First-principles data

According to DFT-r2SCAN, Cd₃S₂Se (space group Immm) has a volume of the unit cell (12 atoms) of 254.1 Å³.